Q: What does PBEsol+DMFT give for the (11-20) facet of RuWB4 in P-6m2, No. 187 (5.8 Å film)?
A: The γel is 6.894 mJ/(mol K²).